Computed values

Crystal  Space group  Functional  Result
Mo2N  P-31m  DFT (PBEsol)  cell volume 107.8 Å³; number of atoms in the cell 9
Mg2GeSe4  Pnma  r²SCAN+rVV10  conventional cell volume (28 atoms) 662.8 Å³; volume per atom 23.67 Å³
In3AlP2Sb2  P3m1  r2SCAN meta-GGA  unit-cell volume (8 atoms) 230.9 Å³
Sc6Ir3Cu2Ag  Immm  r²SCAN-L  unit-cell volume 414.8 Å³; number of atoms in the cell 24
SrZn2Sb2  P-3m1  DFT (PBEsol)  volume of the unit cell (Z = 1) 131.6 Å³
Nb2CrBC2  Cmcm  r2SCAN meta-GGA  unit cell volume 249.1 Å³; number of atoms in the cell 24
Rb3ScSi2O7  P63/mmc  r2SCAN meta-GGA  unit-cell volume (Z = 2) 387.7 Å³; volume per atom 14.91 Å³
Li3Zn2ScS5  P3m1  r2SCAN meta-GGA  unit cell volume 195.0 Å³; number of formula units Z 1; volume per atom 17.73 Å³